DFT results

| Formula | Symmetry | Theory | net magnetization [μB/atom] |
|---|---|---|---|
| SnIn₃Sc₁₂ | P4/mmm | r²SCAN | 0.5 |